YAg2Sn (Pmmn)
functional: r2SCAN meta-GGA
states at Fermi level with spin-orbit coupling: 0.39 per eV per atom

Pt₂CuSn₄ (R3̄m, No. 166)
functional: r2SCAN meta-GGA
states at Fermi level with spin-orbit coupling: 0.34 per eV per atom